{"compound": "ordered Sn0.25Si0.75", "space_group": "#187", "method": "r²SCAN", "bulk modulus K [GPa]": 76}
{"compound": "Y6InSnC2", "space_group": "#225", "method": "MACE-MPA-0 (machine-learned potential)", "bulk modulus K [GPa]": 82}